r²SCAN predicts that orthorhombic H2 O2 Pb1 [Fdd2] has a conventional cell volume of 524.0 Å³ and a number of atoms in the cell of 40.
r²SCAN predicts that monoclinic strontium silver titanium fluoride (SrAg2TiF8) [P2/m] has a unit cell volume (Z = 1) of 178.7 Å³ and a volume per atom of 14.89 Å³.
r²SCAN gives cubic F6 Li1 Sb1 [Fm-3m] a volume of the conventional unit cell of 467.8 Å³ and a number of formula units Z of 4.
r2SCAN+rVV10 predicts that trigonal barium nickel tantalum oxide (Ba3NiTa2O9) [P-3m1] has a unit cell volume (Z = 1) of 201.2 Å³ and a volume per atom of 13.41 Å³.
r2SCAN+U+rVV10 predicts that monoclinic manganese gallium iodide (MnGa2I8) [C2/m] has a volume of the unit cell (22 atoms) of 858.2 Å³.
r²SCAN predicts that orthorhombic calcium hafnium oxide (Ca3Hf2O7) [Cmc21] has a unit cell volume (Z = 4) of 638.4 Å³ and a volume per atom of 13.30 Å³.
PBEsol gives tetragonal beryllium zinc oxide (BeZnO2) [I-42d] a conventional cell volume (Z = 4) of 144.0 Å³.
r²SCAN gives CaFe2O4-type SrSc2O4 a conventional cell volume of 348.6 Å³ and a number of atoms in the cell of 28.